Calculated properties

DFT (PBEsol) gives Ti₂NbSn (space group Fm3̄m, #225) a unit cell volume of 276.8 Å³ and a number of atoms in the cell of 16.
r2SCAN-L predicts that ordered K₀.₂₅Rb₀.₇₅I (space group Cmmm, #65) has a unit cell volume (16 atoms) of 767.6 Å³ and a volume per atom of 47.97 Å³.
DFT (PBE) gives Ta4TiNbC2N4 (space group P3m1) a cell volume V (12 atoms) of 132.2 Å³.
r2SCAN meta-GGA predicts that Ca₃Rh₂Bi₃ (space group Cmcm, #63) has a conventional cell volume (32 atoms) of 816.6 Å³ and a volume per atom of 25.52 Å³.
HSE06+D3 predicts that Ag2InGaTe4 (space group I-42m) has a unit cell volume of 491.4 Å³ and a number of atoms in the cell of 16.
EAM (force field) predicts that AgCu₂Al (space group P6̄m2, #187) has a cell volume V of 58.52 Å³ and a number of atoms in the cell of 4.
HSEsol predicts that NiPtF₆ (space group R3̄, #148) has a unit cell volume (hexagonal axes, 24 atoms) of 286.4 Å³ and a volume per atom of 11.93 Å³.
r2SCAN meta-GGA predicts that Ba₂Pt₆GaAl (space group R3̄m, #166) has a unit cell volume (hexagonal axes) of 656.1 Å³ and a number of atoms in the cell of 30.
r2SCAN meta-GGA predicts that Hf3NiAl8 (space group C2/m) has a conventional cell volume (24 atoms) of 388.8 Å³ and a volume per atom of 16.20 Å³.
SevenNet-l3i5 (machine-learned potential) gives 8H-ZnS (space group P63mc) a volume of the conventional unit cell of 323.9 Å³ and a number of formula units Z of 8.
DFT (PBE) gives BiAs (space group R3m, #160) a unit cell volume (hexagonal axes) of 175.2 Å³ and a number of formula units Z of 3.
DFT-LDA gives InTe (space group P6₃/mmc, #194) a volume of the conventional unit cell (4 atoms) of 142.2 Å³.
DFT (PBEsol) predicts that Ru₂AgCu₃ (space group Amm2, #38) has a volume of the conventional unit cell (12 atoms) of 157.8 Å³.
CHGNet 0.3.0 (machine-learned potential) predicts that trippkeite (CuAs₂O₄) has a conventional cell volume of 453.3 Å³, a number of formula units Z of 4 and a volume per atom of 16.19 Å³.
PET-MAD-S 1.6+D3(BJ) (machine-learned potential) predicts that pyrochlore Bi₂Sn₂O₇ has a unit-cell volume of 1191 Å³ and a number of atoms in the cell of 88.
r2SCAN+rVV10 gives Ga3AlO6 (space group R3) a unit cell volume (hexagonal axes, 30 atoms) of 278.6 Å³ and a volume per atom of 9.287 Å³.
sX-LDA gives Ba₂SnPbO₆ (space group Fm3̄m, #225) a unit-cell volume (Z = 4) of 563.3 Å³.
r2SCAN meta-GGA gives AgAu₂O₂ (space group C2/m, #12) a unit cell volume (10 atoms) of 166.4 Å³ and a volume per atom of 16.64 Å³.
PET-OMat-S (machine-learned potential) predicts that Nb4Mn3Fe (space group Pmmm) has a unit-cell volume of 116.0 Å³, a number of formula units Z of 1 and a volume per atom of 14.49 Å³.
HSE06 hybrid DFT predicts that Hf4Ru (space group I4/m) has a cell volume V (10 atoms) of 202.7 Å³.
r2SCAN meta-GGA predicts that LaIr2Al3 (space group Cmcm) has a volume of the conventional unit cell of 443.0 Å³, a number of formula units Z of 4 and a volume per atom of 18.46 Å³.
DFT (PBE) gives InAsF₄ (space group Cmmm, #65) a unit cell volume (12 atoms) of 233.6 Å³ and a volume per atom of 19.47 Å³.
r2SCAN meta-GGA gives AlWO₄ (space group C2/m, #12) a cell volume of 237.6 Å³, a number of atoms in the cell of 24 and a volume per atom of 9.900 Å³.
GFN1-xTB (tight binding) gives ordered Sn₀.₅Ge₀.₅ (space group P6̄m2, #187) a conventional cell volume (4 atoms) of 113.4 Å³.
DFT-LDA gives HfWO₄ (space group I4̄m2, #119) a unit cell volume (Z = 2) of 144.2 Å³.
MACE-MPA-0 (machine-learned potential) predicts that SrZnRuO4 (space group I4mm) has a cell volume of 185.0 Å³, a number of formula units Z of 2 and a volume per atom of 13.21 Å³.
r2SCAN meta-GGA predicts that ScPtBi (space group F-43m) has a volume of the unit cell of 273.0 Å³, a number of atoms in the cell of 12 and a volume per atom of 22.75 Å³.
DFT (PBEsol) predicts that SrLaCu2As2 (space group P-3m1) has a unit cell volume (Z = 1) of 127.3 Å³.
DFT (PBEsol) predicts that Ca₄InGa₅Si₂ (space group Imm2, #44) has a conventional cell volume of 539.5 Å³ and a number of atoms in the cell of 24.
TM gives Pd₄Al₃In₅ (space group P4̄3m, #215) a unit-cell volume of 238.2 Å³ and a number of formula units Z of 1.
r2SCAN+U+rVV10 gives TlYCo₂Cl₈ (space group R3̄, #148) a unit cell volume (hexagonal axes) of 931.7 Å³ and a number of atoms in the cell of 36.
EAM (force field) predicts that NiFe (space group P4/mmm, #123) has a unit-cell volume (Z = 3) of 67.86 Å³.